Cu₂SiS₃ (space group Cmc2₁), gap: HSE06, wavelength: 589, thickness: 500 by r²SCAN with independent particles and HSE06's gap, at long wavelengths => long-wavelength refractive index (IPA) 2.65, long-wavelength birefringence in the independent-particle approximation 0.081